Calculated properties

Compound; Space group; System; Functional; Remark; Result
SrBiSbO6; P-31c; electrons; HSE06 + spin-orbit coupling; -; "Seebeck coefficient at 300 K and a carrier concentration of 1e+18 cm⁻³ -398 μV K⁻¹; Seebeck coefficient at 300 K and a carrier concentration of 1e+19 cm⁻³ -208 μV K⁻¹; Seebeck coefficient at 300 K and a carrier concentration of 1e+20 cm⁻³ -71 μV K⁻¹"
hexagonal BaZnPb; #194; holes in the valence band; r2SCAN + spin-orbit coupling; The undoped crystal's own electrons and holes change the coefficient by 10 μV/K or more up to 10²⁰ per cm³ at 300 K, up to 10²⁰ at 600 K and up to 10²¹ at 900 K, and the second set's often at heavier doping and lower temperature too. Those values, of which some even have their sign reversed, hang on the overlap, and on giving electrons and holes the same relaxation time. r2SCAN can close a real gap; "Seebeck coefficient at 300 K and a carrier concentration of 1e+18 cm⁻³ -30 μV K⁻¹; Seebeck coefficient at 300 K and a carrier concentration of 1e+19 cm⁻³ -30 μV K⁻¹; Seebeck coefficient at 300 K and a carrier concentration of 1e+20 cm⁻³ -27 μV K⁻¹; Seebeck coefficient at 300 K and a carrier concentration of 1e+21 cm⁻³ 20 μV K⁻¹"
rhombohedral KDyS2; #166; electron carriers; r2SCAN + spin-orbit coupling; -; "Seebeck coefficient at 300 K and a carrier concentration of 1e+18 cm⁻³ -535 μV K⁻¹; Seebeck coefficient at 300 K and a carrier concentration of 1e+19 cm⁻³ -338 μV K⁻¹; Seebeck coefficient at 300 K and a carrier concentration of 1e+20 cm⁻³ -156 μV K⁻¹; Seebeck coefficient at 300 K and a carrier concentration of 1e+21 cm⁻³ -43 μV K⁻¹"
RbClO4; Pnma; electrons; r2SCAN + spin-orbit coupling; -; "Seebeck coefficient at 300 K and a carrier concentration of 1e+18 cm⁻³ -421 μV K⁻¹; Seebeck coefficient at 300 K and a carrier concentration of 1e+19 cm⁻³ -229 μV K⁻¹; Seebeck coefficient at 300 K and a carrier concentration of 1e+20 cm⁻³ -77 μV K⁻¹"
monoclinic CdZnTe2; #8; electron carriers; HSE06 + spin-orbit coupling; -; "Seebeck coefficient at 300 K and a carrier concentration of 1e+18 cm⁻³ -220 μV K⁻¹; Seebeck coefficient at 300 K and a carrier concentration of 1e+19 cm⁻³ -74 μV K⁻¹"
tetragonal In4GeSb2Te; #121; holes in the valence band; HSE06 + spin-orbit coupling; -; "Seebeck coefficient at 300 K and a carrier concentration of 1e+18 cm⁻³ 377 μV K⁻¹; Seebeck coefficient at 300 K and a carrier concentration of 1e+19 cm⁻³ 208 μV K⁻¹; Seebeck coefficient at 300 K and a carrier concentration of 1e+20 cm⁻³ 80 μV K⁻¹; Seebeck coefficient at 300 K and a carrier concentration of 1e+21 cm⁻³ 27 μV K⁻¹"
rhombohedral CdIn4As4Se; #160; electron carriers; r2SCAN + spin-orbit coupling; The undoped crystal's own electrons and holes change the coefficient by 10 μV/K or more up to 10¹⁸ per cm³ at 600 K and up to 10¹⁸ at 900 K, and the second set's often at heavier doping and lower temperature too. Those values hang on the gap, and on giving electrons and holes the same relaxation time. r2SCAN usually makes a gap too narrow. HSE06 gives these bands a gap of 0.35 eV; "Seebeck coefficient at 300 K and a carrier concentration of 1e+18 cm⁻³ -80 μV K⁻¹; Seebeck coefficient at 300 K and a carrier concentration of 1e+19 cm⁻³ -35 μV K⁻¹"
triclinic RhBi2; -; holes in the valence band; r2SCAN + spin-orbit coupling; The undoped crystal's own electrons and holes change the coefficient by 10 μV/K or more up to 10²¹ per cm³ at 300 K, up to 10²¹ at 600 K and up to 10²¹ at 900 K, and the second set's often at heavier doping and lower temperature too. Those values hang on the overlap, and on giving electrons and holes the same relaxation time. HSE06 gives these bands no gap; "Seebeck coefficient at 300 K and a carrier concentration of 1e+18 cm⁻³ 4 μV K⁻¹; Seebeck coefficient at 300 K and a carrier concentration of 1e+19 cm⁻³ 5 μV K⁻¹; Seebeck coefficient at 300 K and a carrier concentration of 1e+20 cm⁻³ 8 μV K⁻¹; Seebeck coefficient at 300 K and a carrier concentration of 1e+21 cm⁻³ 21 μV K⁻¹"
tetragonal Ca4MgF10; #87; electron carriers; r2SCAN + spin-orbit coupling; -; "Seebeck coefficient at 300 K and a carrier concentration of 1e+18 cm⁻³ -421 μV K⁻¹; Seebeck coefficient at 300 K and a carrier concentration of 1e+19 cm⁻³ -229 μV K⁻¹; Seebeck coefficient at 300 K and a carrier concentration of 1e+20 cm⁻³ -77 μV K⁻¹"
tetragonal Cu2ZnSiSe4; #82; electron carriers; HSE06 + spin-orbit coupling; -; "Seebeck coefficient at 300 K and a carrier concentration of 1e+18 cm⁻³ -255 μV K⁻¹; Seebeck coefficient at 300 K and a carrier concentration of 1e+19 cm⁻³ -96 μV K⁻¹; Seebeck coefficient at 300 K and a carrier concentration of 1e+20 cm⁻³ -37 μV K⁻¹"
orthorhombic UTiNb2O10; #70; electron carriers; HSE06 + spin-orbit coupling; The electrons are so heavy that they may hop rather than move in bands, which the calculation assumes; "Seebeck coefficient at 300 K and a carrier concentration of 1e+18 cm⁻³ -793 μV K⁻¹; Seebeck coefficient at 300 K and a carrier concentration of 1e+19 cm⁻³ -595 μV K⁻¹; Seebeck coefficient at 300 K and a carrier concentration of 1e+20 cm⁻³ -396 μV K⁻¹; Seebeck coefficient at 300 K and a carrier concentration of 1e+21 cm⁻³ -196 μV K⁻¹"
tetragonal Ba8As5F; #82; electron carriers; HSE06 + spin-orbit coupling; -; "Seebeck coefficient at 300 K and a carrier concentration of 1e+18 cm⁻³ -403 μV K⁻¹; Seebeck coefficient at 300 K and a carrier concentration of 1e+19 cm⁻³ -214 μV K⁻¹; Seebeck coefficient at 300 K and a carrier concentration of 1e+20 cm⁻³ -73 μV K⁻¹; Seebeck coefficient at 300 K and a carrier concentration of 1e+21 cm⁻³ -31 μV K⁻¹"